DFT results

crystal	symmetry	functional	ΔEf [eV/atom]
Ba5Au(PO4)3	P6_3/m	r²SCAN	-2.96
indium suboxide	P-3m1	GGA-PBEsol	-0.69